Calculated properties

Within linear response in r²SCAN, cubic Zn3Mo (Pm-3m) is found to have an electron-phonon mass enhancement parameter λ of 0.11.
Li2NiCuH6 (Fm-3m) (spin-orbit: if heavy) was studied in linear response in r²SCAN, where its electron-phonon mass enhancement parameter λ equals 0.51.
MgAl4Ti5N10 (P3m1) (spin-orbit: if heavy) was studied in linear response in r²SCAN, where its electron-phonon mass enhancement parameter λ equals 1.00.
Sc3ZrN3 (Cm) (spin-orbit: if heavy) was studied in linear response in r²SCAN, where its electron-phonon mass enhancement parameter λ equals 0.32.